Formula  Space group  System  Theory  Remark  Result
La3AuAl3  C2/m, No. 12  -  r²SCAN  -  bare plasma frequency ω_pl 1.94 eV; RMS Fermi velocity 2.37 ×10⁵ m/s; λ × ρ_0 34.1 ×10⁻¹⁶ Ω m²; smallest principal plasma frequency 1.68 eV; largest intraband plasma frequency 2.13 eV; ρ × λ (best axis) 27.9 ×10⁻¹⁶ Ω m²
TbPtGe  Pnma  -  r²SCAN  -  first-neighbor distance r(Pt–Ge) 2.54 angstrom; first-neighbor distance r(Tb–Pt) 3.00 angstrom
Hf6AlGaN  F-43m  on the lattice of Hf6InGaN  HSE  -  electronic DOS in a window of about ±0.2 eV centered on the Fermi energy 0.618 states/eV per atom
C40 TaSi2  -  -  r²SCAN  -  Tc with μ* = 0.10 0.72 K; Tc with μ* = 0.16 0.00 K
amorphous HfAlOx (Hf:Al = 65:35)  -  -  r2SCAN+rVV10  a learned potential made the glass  density ρ 7.683 g/cm³; tensile modulus 155.850 GPa; mean coordination of the cations 5.749; average bond length d_avg 2.020 angstrom; formation energy relative to the pure elements -3.564 eV atom⁻¹
Li3Ni2CoO6  C2/m, No. 12  -  r2SCAN+U  -  average partial charge on lithium by Bader partitioning 0.90 e; average partial charge on nickel by Bader partitioning 1.43 e; average partial charge on cobalt by Bader partitioning 1.49 e; average partial charge on oxygen by Bader partitioning -1.18 e
Ag3Rh(PO4)2  C2/m, No. 12  electrons  HSE06 with spin–orbit coupling  -  Seebeck coefficient (1e+18 cm⁻³ doping, 600 K) -541 μV K⁻¹; Seebeck coefficient (1e+19 cm⁻³ doping, 600 K) -347 μV K⁻¹; Seebeck coefficient (1e+20 cm⁻³ doping, 600 K) -186 μV K⁻¹; Seebeck coefficient (1e+21 cm⁻³ doping, 600 K) -110 μV K⁻¹
GaCrMoO6  P4_2nm, No. 102  -  r2SCAN+U  -  vib. free energy (50 K) 74 meV atom⁻¹; vib. free energy (100 K) 73 meV atom⁻¹; vib. free energy (200 K) 66 meV atom⁻¹; vib. free energy (298 K) 53 meV atom⁻¹; vib. free energy (600 K) -22 meV atom⁻¹; vib. free energy (1000 K) -176 meV atom⁻¹
Br  I-43m  -  r2SCAN+D3(BJ)  -  effective mass of electrons 0.57 m0
CaHgBr2  R-3m, No. 166  -  GW (G0W0@HSE06)  -  calculated direct gap E_g,dir 6.317 eV
VWCrMn  F-43m, No. 216  -  r²SCAN  -  DOS at E_F with SOC 0.36 per eV per atom; cohesive energy including spin-orbit coupling 4.71 eV atom⁻¹
InNbCu4  F-43m  -  r2SCAN-L  doubtful  mean atomic volume 14.2 A^3/atom
CdTi2C  R-3m  -  r²SCAN  -  electronic DOS in a window of about ±0.4 eV centered on the Fermi energy 0.486 states/eV per atom
La2PS  P4/mmm, No. 123  (001) facet, terminated by LaP over LaS  r2SCAN+rVV10  -  vacuum work function 2.87 eV
quartz (SiO2)  P3_221, No. 154  aluminum–hydrogen defect pair (Al_Si–H_i)  r²SCAN  -  metastable (0/-1) defect level above the top of the valence band 6.23 eV
ordered YTe0.5Se0.5  R3m, No. 160  -  r2SCAN+rVV10  metallic, and in good metals electrons carry most of the heat  Pugh's ratio B/G 1.73; longitudinal speed of sound 4.71 km/s; transverse elastic wave velocity v_t 2.69 km/s; mean acoustic wave velocity 2.99 km/s; Debye characteristic temperature 299 K; κ_L,min 0.64 W/m-K